Computed values

A manganese-for-magnesium substitution in MgMoO₄·H₂O in P1̄ was studied in r²SCAN with HSE06 band edges, where its emission width at 300 K (electron capture at charge +1) equals 0.75 eV.

Within HSE, an interstitial molybdenum atom in t-ZrO₂ is found to have an emission width at 300 K (electron capture at charge +3) of 0.61 eV.

Within DD-RSH-CAM, a lithium-for-zinc substitution in gahnite (Al₂ZnO₄) (remark: further charges may be stable) is found to have an emission width at 300 K (electron capture at charge 0) of 0.90 eV.

Ge on Mg's site in MgGeAs2 in I-42d was studied in r²SCAN with HSE06 band edges, where its emission width at 300 K (hole capture at charge +1) equals 0.27 eV.

A niobium-for-hafnium substitution in Sr₆CaHfB₆O₁₈ in R3̄ was studied in r²SCAN with HSE06 band edges (remark: further charges may be stable), where its emission width at 300 K (hole capture at charge 0) equals 0.79 eV.

O vacancy in Bi2WO6 in Pca21 (site 4a at 0.24 0.5 0.78) was studied in r²SCAN with HSE06 band edges (remark: further charges may be stable), where its emission width at 300 K (hole capture at charge 0) equals 0.55 eV.

An interstitial hydrogen atom in K₄GeSe₄ in P4̄3n was studied in r²SCAN+rVV10 with HSE06 band edges, where its emission width at 300 K (hole capture at charge 0) equals 0.54 eV.

A nitrogen-for-oxygen substitution in monoclinic Ti₃Bi₄O₁₂ (site 2a at 0.36 0.48 1.0) was studied in r²SCAN with HSE06 band edges, where its emission width at 300 K (electron capture at charge 0) equals 0.55 eV.

Within r²SCAN with HSE06 band edges, a chlorine-for-oxygen substitution in calcium aluminum oxide Ca₃Al₂O₆ in I4/mmm (site 4e at 0 0 0.3) is found to have an emission width at 300 K (hole capture at charge 0) of 0.80 eV.

The magnesium vacancy in magnesium cadmium telluride MgCdTe₂ in Pmc2₁ was studied in r²SCAN+rVV10 with HSE06 band edges (remark: further charges may be stable), where its emission width at 300 K (electron capture at charge -1) equals 0.32 eV.

Within r²SCAN+rVV10 with HSE06 band edges, interstitial H in beta-InSe in P63/mmc is found to have an emission width at 300 K (electron capture at charge 0) of 0.30 eV.

Within r²SCAN with HSE06 band edges, a potassium-for-barium substitution in barium gallium oxide Ba₂Ga₆O₁₁ in Pnnm (site 4g at 0.03 0.15 0) (remark: further charges may be stable) is found to have an emission width at 300 K (electron capture at charge 0) of 0.68 eV.

Interstitial H in Mg2GeSe4 in Pnma was studied in r²SCAN with HSE06 band edges, where its emission width at 300 K (hole capture at charge -1) equals 0.43 eV.

A fluorine-for-sulfur substitution in potassium bismuth copper sulfide KBi₂CuS₄ in Cmc2₁ (site 4a at 0 0.43 0.01) was studied in r²SCAN with HSE06 band edges, where its emission width at 300 K (hole capture at charge -3) equals 0.38 eV.

Within r²SCAN+rVV10 with HSE06 band edges, a tellurium antisite on the cadmium site in magnesium cadmium telluride Mg₃CdTe₄ in P4̄3m is found to have an emission width at 300 K (electron capture at charge +1) of 0.40 eV.

Interstitial tantalum in silver tantalum oxide AgTaO₃ in R3̄c was studied in r²SCAN with HSE06 band edges, where its emission width at 300 K (hole capture at charge +4) equals 0.50 eV.